Simulation summary

When KSrP [No. 62] is calculated with r²SCAN+SOC, the energy separation of the spin-split valence bands is 0.00 meV, the k-linear spin-splitting coefficient of the valence band is 0.00 eV Å, the spin splitting of the conduction band is 0.00 meV and the linear spin-splitting coefficient of the conduction band is 0.00 eV Å.

When Ba5Sc6O14 [No. 36] is calculated with r²SCAN+SOC, the energy separation of the spin-split valence bands is 15 meV and the spin splitting of the conduction band is 0.00 meV.